When keatite (silica) is calculated with non-SCC DFTB (tight binding), the unit cell volume (36 atoms) is 482.9 Å³ and the volume per atom is 13.41 Å³.

We ran DFT (PBE) on δ′-niobium nitride (P63/mmc) and found that its unit cell volume is 42.92 Å³, its number of formula units Z is 2 and its volume per atom is 10.73 Å³.